BaY₂MnS₅ (I4/mcm) by DFT (r2SCAN) → second-order elastic constant C11 107 GPa, second-order elastic constant C12 54.7 GPa, second-order elastic constant C13 39.9 GPa, second-order elastic constant C33 124 GPa, second-order elastic constant C44 31.5 GPa, second-order elastic constant C66 41.5 GPa